formula & functional & breakdown voltage (BV) [V] & E_max at breakdown [MV/cm] \\
\hline
4H-GaN (thickness 10 µm, doping 2e15 cm⁻³) & PBE bands corrected to HSE06 with PBE electron-phonon scattering, in energy-diffusion and device equations & 1740 & 1.93 \\